{"formula": "La2Pd5Ga4", "sg": "Fmmm", "xc": "r2SCAN meta-GGA", "bare intraband plasma frequency ħω_p [eV]": 3.11, "minimum Drude plasma frequency over polarization directions [eV]": 2.81, "energy of the lowest plasmon mode [eV]": 12.46, "−Re(ε)/Im(ε) at a wavelength of 633 nm": 0.30, "solar absorptance αs (opaque) [%]": 41, "T_lum (film thickness 10 nm) [%]": 37}